Computed values

Formula; Space group; Functional; Result
HfTiGeSi3; C2; DFT-PBEsol; "unit cell volume 182.4 Å³; number of atoms in the cell 12"
rhombohedral AgLi3H4F8; R-3m; vdW-DF2; "unit cell volume (hexagonal axes) 511.3 Å³; number of formula units Z 3"
CF-type monocalcium aluminate; -; DFT (r2SCAN); "unit cell volume 263.2 Å³; number of formula units Z 4"
WHfS4; P-6m2; rVV10; "unit cell volume 122.6 Å³; number of atoms in the cell 6"
rhombohedral CaSb2SnO6; R3; MACE-MPA-0 (machine-learned potential); "unit cell volume (hexagonal axes, 30 atoms) 506.0 Å³; volume per atom 16.87 Å³"
orthorhombic cesium zinc tin selenide Cs2ZnSn3Se8; P2_12_12_1; vdW-DF-cx; "unit cell volume 1777 Å³; number of atoms in the cell 56"
rhombohedral indium chromium oxide In3CrO6; R-3; r2SCAN+U; "unit cell volume (hexagonal axes, Z = 6) 734.4 Å³; volume per atom 12.24 Å³"
tetragonal ordered Ca0.5Sr0.5HfO3; P4/mmm; DFT-PBEsol; "unit cell volume 135.6 Å³; number of atoms in the cell 10"
WRu3CoSi5; P4mm; MACE-MPA-0 (machine-learned potential); "unit cell volume 125.3 Å³; number of formula units Z 1"
hexagonal Au-Ag compound AuAg5; P-62m; EAM (force field); "unit cell volume 102.2 Å³; number of formula units Z 1"
ZnTeO3; P21/c; DFT (r2SCAN); unit cell volume (20 atoms) 291.6 Å³
monoclinic La2B8O15; P2/c; DFT (r2SCAN); "unit cell volume (50 atoms) 434.5 Å³; volume per atom 8.690 Å³"
cubic indium(III) phosphide; Pa-3; GFN1-xTB (tight binding); "unit cell volume 382.5 Å³; number of formula units Z 8"
trigonal ordered SnReSe2.5Te1.5; P3m1; r2SCAN+rVV10; "unit cell volume 302.2 Å³; number of atoms in the cell 12"
AuInSn; P4/nmm; DFT (r2SCAN); unit cell volume (Z = 2) 138.8 Å³
Sc2Ni3Sn2; R3m; DFT (r2SCAN); "unit cell volume (hexagonal axes, 21 atoms) 351.1 Å³; volume per atom 16.72 Å³"